First-principles data

Within r2SCAN+U, Ba4MnSn3O12 (Im-3m) is found to have a spin splitting between the valence band edges of 0.08 eV and an energy separation between the spin-up and spin-down conduction band minima of 1.11 eV.

Li3LuBi2 (P-3m1) was studied in SevenNet-0 (machine-learned potential), where its B0 equals 43 GPa.

Pt₆Ni₃V (P2₁/m) was studied in r2SCAN, where its mean atomic volume equals 13.9 Å³ per atom.

Within r2SCAN, the HfO₂/crystalline HfNbN₂ interface, interfacial oxygen 7 nm⁻² (remark: a learned potential made the glass; this method failed its lab check) is found to have a metal gate effective work function of 4.677 eV.

Zn incorporated on the Al sublattice (Zn_Al) in Al₂C (P6₃/mmc) (1-in-36 replacement) was studied in HSEsol+SOC, where its N(E) within ~0.4 eV of EF equals 0.071 states/eV per atom.

ordered HfS₀.₅Te₁.₅ (Pm) was studied in r2SCAN+D3(BJ), where its lattice constant a equals 6.705 angstrom, its b-axis lattice constant equals 3.881 angstrom and its unit-cell edge length c equals 6.720 angstrom.

Within r2SCAN, Mg₄YCa₃ (P4/mmm) is found to have a width of the energy range where the principal components of Re ε differ in sign of 0.00 eV and a mean interband ε″ (800–2500 nm) of 20.

Within HISS, Cu₉PtIr₂Ni₃ (Cm) is found to have a N(E) within ~0.4 eV of EF of 0.250 states/eV per atom, a degree of spin polarisation around EF of -12.67 % and a maximum local spin moment of 1.199 μ_B.